First-principles data

| Formula | Symmetry | Functional | Result |
|---|---|---|---|
| Ag₂SbTe | Amm2 | r²SCAN | number of 4d electrons per silver atom in filled states 9.8; occupied Ag 4d band centre relative to EF -4.77 eV; number of 5s electrons per antimony atom in filled states 1.8; occupied Sb 5s band centre relative to EF -9.06 eV; number of 5p electrons per antimony atom in filled states 3.4; occupied Sb 5p band centre relative to EF -3.00 eV |
| ordered Y₂Se₀.₅S₂.₅ | Immm | r2SCAN+rVV10 | number of 4d electrons per yttrium atom in filled states 1.7; number of 4p electrons per selenium atom in filled states 4.7; occupied Se 4p band center relative to the valence band maximum -2.59 eV; number of 3p electrons per sulfur atom in filled states 4.8; occupied S 3p band center relative to the valence band maximum -1.83 eV |
| Al₃La₂Pd₂ | C2/m | r²SCAN | number of 5d electrons per lanthanum atom in filled states 2.2; occupied La 5d band centre relative to EF -1.92 eV; number of 4f electrons per lanthanum atom in filled states 0.2; occupied La 4f band centre relative to EF -1.67 eV; number of 4d electrons per palladium atom in filled states 9.3; occupied Pd 4d band centre relative to EF -3.77 eV |
| CrCuGa₂Rh₄ | P4/mmm | r²SCAN | number of 3d electrons per chromium atom in filled states 4.8; occupied Cr 3d band centre relative to EF -2.33 eV; number of 4d electrons per rhodium atom in filled states 8.4; occupied Rh 4d band centre relative to EF -2.78 eV; number of 3d electrons per copper atom in filled states 9.7; occupied Cu 3d band centre relative to EF -2.39 eV |